CaP2Sn2 in No. 166; rev-vdW-DF2; unit cell volume (hexagonal axes): 369.9 Å³; number of atoms in the cell: 15
C49 Si2Ti in No. 63; r2SCAN meta-GGA; unit cell volume: 170.2 Å³; number of formula units Z: 4; volume per atom: 14.19 Å³
CoFe2Rh in No. 225; DFT (PBEsol); unit cell volume (16 atoms): 195.0 Å³
Be3Co in No. 139; r2SCAN meta-GGA; unit cell volume: 66.64 Å³; number of formula units Z: 2
zinc-blende MgTe; DFT-LDA; unit cell volume (Z = 4): 259.9 Å³
HfIn4Sc5 in No. 123; r2SCAN meta-GGA; unit cell volume: 224.8 Å³; number of atoms in the cell: 10
Ag2MgSSe3Sn in No. 8; DFT (PBEsol); unit cell volume: 412.7 Å³; number of atoms in the cell: 16
Hf4S5 in P63/mmc; r²SCAN+rVV10; unit cell volume: 331.4 Å³; number of atoms in the cell: 18